Calculated properties

Hf₂AsN₂ (P3̄m1) by DFT-r2SCAN -> magnetic moment per atom 0.00 μ_B/atom
RhFe₃Hf₄ (Pmmm) by DFT-r2SCAN -> magnetic moment per atom 0.00 μ_B/atom
Ga₂CoFe₅ (Pbam) by DFT-r2SCAN -> magnetic moment per atom 1.78 μ_B/atom
CaAl2C2 (P-3m1) by DFT-r2SCAN -> magnetic moment per atom 0.00 μ_B/atom
BeLiAs (P4/nmm) by DFT-r2SCAN -> magnetic moment per atom 0.00 μ_B/atom
Rb2NpO4 (I4/mmm) by r2SCAN+rVV10 -> magnetic moment per atom 0.00 μ_B/atom
NaBaGeTaO₆ (F4̄3m) by DFT-r2SCAN -> magnetic moment per atom 0.00 μ_B/atom
Mo₂HgTe₄ (P6̄m2) by r2SCAN+rVV10 -> magnetic moment per atom 0.00 μ_B/atom
InCuGe₂P₄ (I4̄2m) by r2SCAN+rVV10 -> magnetic moment per atom 0.00 μ_B/atom
Zn₄Li₃Mn (P4/mmm) by TPSS -> magnetic moment per atom 0.35 μ_B/atom
Co₆TiSi₆ (P6/mmm) by DFT-r2SCAN -> magnetic moment per atom 0.07 μ_B/atom
Fe₂TiGe (Fm3̄m), same cell size and shape as HfFe₂Ge by TASK (remark: doubtful) -> magnetic moment per atom 0.98 μ_B/atom
ZrNp₃Cs₃S₈ (R3̄m) by r2SCAN+rVV10 -> magnetic moment per atom 0.80 μ_B/atom
IrLi₂K₂O₄ (C2/m) by DFT-r2SCAN -> magnetic moment per atom 0.11 μ_B/atom
rock-salt plutonium monotelluride by r2SCAN+rVV10 -> magnetic moment per atom 0.00 μ_B/atom
Co₉Sc₂Ca (R3̄m) by DFT-r2SCAN -> magnetic moment per atom 1.09 μ_B/atom
SnPd₅Y (P4/mmm) by DFT-r2SCAN -> magnetic moment per atom 0.00 μ_B/atom
SnZn₂S₄ (I4̄2m) by DFT-r2SCAN -> magnetic moment per atom 0.00 μ_B/atom
La2CuCoO6 (R-3) by r2SCAN+U -> magnetic moment per atom 0.20 μ_B/atom
Fe₄SrSi₂P₂ (P4/nmm) by DFT-r2SCAN -> magnetic moment per atom 0.00 μ_B/atom
Cs3BiSe3 (P213) by DFT-r2SCAN -> magnetic moment per atom 0.00 μ_B/atom
Ni2ScTaO6 (R3) by r2SCAN+U -> magnetic moment per atom 0.00 μ_B/atom
CrSiF₆ (P1̄) by r2SCAN+U -> magnetic moment per atom 0.50 μ_B/atom
manganese orthotitanate (P4₃22) by r2SCAN+U -> magnetic moment per atom 0.00 μ_B/atom [measured: Mn2TiO4 (β, Fd-3m): saturation moment per atom = 0.071 μB]
RhVO4 (P21212) by r2SCAN+U -> magnetic moment per atom 0.00 μ_B/atom
Co3Al2Si (P4/mmm), (110) surface, 5.9 Å film by HISS -> magnetic moment per atom 0.66 μ_B/atom
GaMnInCl₆ (P312), ↑↓↑↓ spin stacking of (101̄0) planes by DFT-HSE06 -> magnetic moment per atom 0.00 μ_B/atom
MnTe₅ (P2/m) by PBEsol+SOC -> magnetic moment per atom 0.00 μ_B/atom
Hf₂CuCeN₄ (Cmcm) by PBEsol+SOC -> magnetic moment per atom 0.04 μ_B/atom
AuBiO₂ (P2₁/m) by DFT-r2SCAN -> magnetic moment per atom 0.00 μ_B/atom
Na2ScMnSe4 (P2/m) by DFT-r2SCAN -> magnetic moment per atom 0.50 μ_B/atom
powellite (calcium molybdate) by DFT-r2SCAN -> magnetic moment per atom 0.00 μ_B/atom